Computed values

Formula  Symmetry  Theory  Remark  Result
V<sub>2</sub>FeBaNa<sub>2</sub>O<sub>8</sub>  C2/m  r2SCAN+U  -  energy above hull 0.0 meV/atom; density 4.06 g/cm³
C15H13N3O2  P-1  r2SCAN+rVV10  -  energy above hull 199 meV/atom; cohesive energy 5.16 eV/atom; density 1.46 g/cm³
KHoCr2O8  P-3m1  r2SCAN  4f levels left out  energy above hull 0.0 meV/atom; density 3.48 g/cm³
CeKP<sub>2</sub>S<sub>6</sub>  P2<sub>1</sub>/c  r2SCAN  -  energy above hull 0.0 meV/atom; cohesive energy 4.10 eV/atom; density 2.93 g/cm³
UY<sub>3</sub>K<sub>3</sub>Se<sub>8</sub>  R-3m  r2SCAN+rVV10  -  energy above hull 9 meV/atom; cohesive energy 4.84 eV/atom; density 4.55 g/cm³; formation energy with spin-orbit coupling -1.942 eV/atom
TbNd<sub>2</sub>Cs<sub>3</sub>Te<sub>6</sub>  C2/m  r2SCAN+rVV10  4f levels left out  energy above hull 2 meV/atom; density 5.52 g/cm³; formation energy with spin-orbit coupling -1.666 eV/atom
Al<sub>2</sub>HgSe<sub>3</sub>  C2/m  r2SCAN+rVV10  -  energy above hull 106 meV/atom; cohesive energy 3.45 eV/atom; density 5.10 g/cm³; formation energy with spin-orbit coupling -0.717 eV/atom
TcNaF<sub>6</sub>  P312  r2SCAN  -  energy above hull 0.0 meV/atom; cohesive energy 4.12 eV/atom; density 3.39 g/cm³
CsZnH3  P21/c  r2SCAN  -  energy above hull 0.0 meV/atom; cohesive energy 2.08 eV/atom; density 3.34 g/cm³
RuFeO<sub>4</sub>  P2<sub>1</sub>/c  r2SCAN+U  -  energy above hull 0.0 meV/atom; density 5.81 g/cm³
AcBa<sub>2</sub>SbO<sub>6</sub>  R-3  r2SCAN  -  energy above hull 0.0 meV/atom; cohesive energy 5.53 eV/atom; density 7.12 g/cm³; formation energy with spin-orbit coupling -2.808 eV/atom
C<sub>16</sub>H<sub>17</sub>NO<sub>4</sub>S<sub>2</sub>  P-1  r2SCAN+rVV10  -  energy above hull 218 meV/atom; cohesive energy 4.83 eV/atom; density 1.57 g/cm³
CaV<sub>3</sub>O<sub>13</sub>P<sub>3</sub>  P2<sub>1</sub>  r2SCAN+U  -  energy above hull 16 meV/atom; density 3.41 g/cm³
TlEuS<sub>2</sub>O<sub>8</sub>  P2/c  r2SCAN  -  energy above hull 0.0 meV/atom; cohesive energy 4.66 eV/atom; density 5.05 g/cm³; formation energy with spin-orbit coupling -1.907 eV/atom
CaLi<sub>2</sub>SiO<sub>4</sub>  I-42m  r2SCAN  -  energy above hull 0.0 meV/atom; cohesive energy 5.57 eV/atom; density 2.97 g/cm³
C<sub>13</sub>H<sub>7</sub>Cl<sub>3</sub>O<sub>2</sub>  P-1  r2SCAN+rVV10  -  energy above hull 270 meV/atom; cohesive energy 5.22 eV/atom; density 1.66 g/cm³